Calculated properties

vdW-DF2 run on Li3PO4 [P-43m] finished: cell volume V (Z = 1) = 81.02 Å³
r2SCAN meta-GGA run on Ta2O3I4 [I4_1, #80] finished: cell volume V = 1122 Å³, number of atoms in the cell = 36
r2SCAN+rVV10 run on Cs2ZnBr4 [Pnma, #62] finished: cell volume V (Z = 4) = 1032 Å³, volume per atom = 36.85 Å³
rev-vdW-DF2 run on HfZrS4 [P2/m] finished: cell volume V = 130.9 Å³, number of formula units Z = 1
r2SCAN meta-GGA run on theta-TaN finished: cell volume V = 21.54 Å³, number of atoms in the cell = 2, volume per atom = 10.77 Å³
r2SCAN0 run on Cd(BF4)2 [I4/m, #87] finished: cell volume V = 292.6 Å³, number of formula units Z = 2
DFT (PBEsol) run on CdZnSSe [P6_3mc, #186] finished: cell volume V = 187.5 Å³, number of atoms in the cell = 8, volume per atom = 23.44 Å³
DFT (PBE) run on fluorite-type ScH2 finished: cell volume V = 108.5 Å³, number of atoms in the cell = 12, volume per atom = 9.041 Å³